Calculated properties

Compound	Symmetry	Method	Remark	Result	measured
Bi1 Ta1 Ti2	P4/mmm	DFT-r2SCAN	-	energy above the convex hull 73 meV/atom; cohesive energy 5.02 eV/atom; density of states at the Fermi level 0.75 per eV per atom; bare linear specific-heat coefficient γb 7.04 mJ/(mol K²); crystal density 10.72 g cm⁻³; formation enthalpy with spin-orbit coupling -0.088 eV/atom	-
Nb1 Pd2	Immm	DFT-PBEsol	-	softest optical mode frequency at q = 0 (negative if unstable) 137.2 cm^-1; directionally averaged linear coefficient of thermal expansion (CTE) at 300 K 8.723 ppm/°C; average Grüneisen parameter at 300 K 2.204; heat capacity at 300 K under constant pressure 73.71 J/(mol K); standard entropy at 298.15 K 101.76 J/(mol K)	-
bct protactinium metal (Pa)	-	DFT-r2SCAN	-	energy above the convex hull 0.0 meV/atom; cohesive energy 6.37 eV/atom; density of states at the Fermi level 2.16 per eV per atom; bare linear specific-heat coefficient γb 5.08 mJ/(mol K²); crystal density 15.67 g cm⁻³	cohesive energy 571 kJ/mol, or 5.92 eV per atom (alpha, body-centred tetragonal, 298 K, heat of sublimation at 25 C), Sommerfeld coefficient 5 mJ/(mol K²) (single crystal, small sample calorimetry), density 15.37 g/cm³ (α, 298 K)
C40 titanium disilicide (TiSi2)	-	PBEsol+DMFT	-	Sommerfeld coefficient γ 3.243 mJ/(mol K²)	TiSi2 (face-centred orthorhombic, Fddd): Sommerfeld coefficient 3.36 mJ/(mol K²) (single crystal, low-temperature heat capacity)
Br2 I1 Ti1	Cmcm	PBEsol+DMFT	-	Sommerfeld coefficient γ 18.928 mJ/(mol K²)	-
Ga6 Ir1 La1	P4/mmm	DFT-r2SCAN	-	energy above the convex hull 3 meV/atom; cohesive energy 4.09 eV/atom; density of states at the Fermi level 0.34 per eV per atom; bare linear specific-heat coefficient γb 6.48 mJ/(mol K²); crystal density 8.24 g cm⁻³; formation enthalpy with spin-orbit coupling -0.572 eV/atom	-
a-Al₂₁.₅Li₁₅.₇Si₇.₆O₅₅.₃	-	r2SCAN+rVV10	a learned potential made the glass	lattice vibrational entropy at 300 K 1.74 k_B per atom; ZPE 89.7 meV/atom	-
Rh2Sb	Pnma	DFT-r2SCAN	-	energy above the convex hull 4 meV/atom; cohesive energy 4.85 eV/atom; density of states at the Fermi level 0.62 per eV per atom; bare linear specific-heat coefficient γb 4.35 mJ/(mol K²); crystal density 11.28 g cm⁻³; formation enthalpy with spin-orbit coupling -0.362 eV/atom	-
GdCBr	C2/m	r2SCAN+rVV10	-	energy above the convex hull 0.0 meV/atom; cohesive energy 5.76 eV/atom; density of states at the Fermi level 0.28 per eV per atom; bare linear specific-heat coefficient γb 1.98 mJ/(mol K²); crystal density 6.25 g cm⁻³	-
F2 Gd2 Mg1 Na2 O12 Si4	P2₁/c	DFT-r2SCAN	-	S_vib(50 K) 25 J/(mol K); S_vib(100 K) 99 J/(mol K); S_vib(200 K) 264 J/(mol K); S_vib(298 K) 409 J/(mol K); S_vib(600 K) 731 J/(mol K); S_vib(1000 K) 1005 J/(mol K)	-
Se3 Sr1 Y2	Immm	r2SCAN+rVV10	-	energy above the convex hull 42 meV/atom; cohesive energy 5.24 eV/atom; density of states at the Fermi level 0.38 per eV per atom; bare linear specific-heat coefficient γb 5.34 mJ/(mol K²); crystal density 5.48 g cm⁻³	-
O4 Ti1 Zr2	Fmmm	PBEsol+DMFT	-	Sommerfeld coefficient γ 7.056 mJ/(mol K²)	-